BaAu2GeS2Se2 in P21212
functional: GGA-PBEsol
me*: 0.47 mₑ

SrYScTe4 in P2/m
functional: r2SCAN+rVV10
me*: 0.48 mₑ

ordered ZnAl1.5Ga0.5Se2S2 in P222
functional: GGA-PBEsol
me*: 0.24 mₑ

Gd2W2O9 in Pbcn
functional: r²SCAN
me*: 3.00 mₑ

C28H12F4N4O2S2 in P-1, at 4 GPa
functional: PBEsol+D3
remark: doubtful
me*: 1.38 mₑ

AgMnF6 in P-1
functional: r2SCAN+U
me*: 3.20 mₑ

4H-GeC, -4.5% axial strain along [0001] at fixed cross-section
functional: LMBJ
me*: 0.37 mₑ

Y4Cu7O16 in P-1
functional: r²SCAN
me*: 9.50 mₑ